Simulation summary

At the GGA-PBEsol level, Ga₅N₂P₂As (R3m) shows a frequency of the lowest Γ-point optical mode (negative values denote imaginary frequencies) of 49.39 cm⁻¹.
At the r²SCAN+rVV10 level, SnBi2Se2Te2 (R3m) (+1.6% biaxial strain in the (0001) plane) shows a frequency of the lowest Γ-point optical mode (negative values denote imaginary frequencies) of 29.57 cm⁻¹.